Within DFT (PBEsol), scandium platinum bismuth antimonide (Sc₄Pt₄Bi₃Sb) in No. 215 is found to have a unit cell volume of 263.9 Å³ and a number of atoms in the cell of 12. the La-Mg-Ru-Ir compound La₂Mg₄RuIr in No. 38 was studied in r2SCAN meta-GGA, where its cell volume (16 atoms) equals 369.8 Å³. Y(BF4)3 in R3c was studied in r2SCAN meta-GGA, where its cell volume V (hexagonal axes) equals 1295 Å³ and its number of formula units Z equals 6. protactinium germanide (PaGe₃) in No. 221 was studied in r2SCAN+rVV10, where its unit cell volume (Z = 1) equals 76.12 Å³.